First-principles data

Zr$_{2}$CdIn$_{3}$ (Cmmm), (131) facet by r²SCAN => r2SCAN E$_{ads}$(NH$_{3}$, molecular) -1.08 eV